Computed values

formula	symmetry	functional	remark	result
Pb3Sn2CdS6	C2/m	DFT-PBEsol	-	unit cell volume 576.8 Å³; number of atoms in the cell 24
TiMn2Si	Fm-3m	DFT-PBEsol	-	unit cell volume 186.4 Å³; number of formula units Z 4; volume per atom 11.65 Å³
SrB2O4	Cccm, No. 66	DFT-PBEsol	-	volume of the conventional unit cell 299.0 Å³; number of formula units Z 4
ZrPd4AuZn2	R-3m, No. 166	SevenNet-l3i5 (machine-learned potential)	-	unit cell volume (hexagonal axes, 24 atoms) 390.6 Å³; volume per atom 16.27 Å³
YbBr2	Pnnm	DFT-PBEsol	-	unit cell volume 184.1 Å³; number of formula units Z 2
CaNi2As2	I4/mmm, No. 139	PET-OMat-S (machine-learned potential)	-	unit cell volume (10 atoms) 166.7 Å³
AlInP2	P-4m2, No. 115	DFT-PBE	-	volume of the conventional unit cell (4 atoms) 93.71 Å³
HgZnO2	P3m1, No. 156	DFT-PBE	-	unit cell volume 179.4 Å³; number of formula units Z 3; volume per atom 14.95 Å³
thortveitite-type Mn2V2O7	-	r2SCAN+U	-	cell volume V (Z = 2) 279.6 Å³
Ac2CuO4	I4/mmm, No. 139	DFT (r2SCAN)	-	unit cell volume 629.6 Å³; number of formula units Z 6; volume per atom 14.99 Å³
epsilon-Ag3Sn	Pmmn, No. 59	DFT-PBEsol	-	volume of the conventional unit cell (8 atoms) 145.3 Å³
CuScS2	P3m1, No. 156	hybrid DFT (HSE06)	-	cell volume V (Z = 1) 73.68 Å³
BaSnSb2S6	C2/c	DFT (r2SCAN)	-	cell volume V (40 atoms) 1268 Å³
VFeCu4	Cmmm, No. 65	DFT-PBEsol	doubtful	cell volume V (12 atoms) 136.5 Å³; volume per atom 11.37 Å³
Ir2Ni6TaSi3	Pm, No. 6	DFT-PBEsol	-	cell volume V (Z = 1) 143.5 Å³
Y11Fe4In9	Cmmm, No. 65	DFT-PBE	-	conventional cell volume 1157 Å³; number of atoms in the cell 48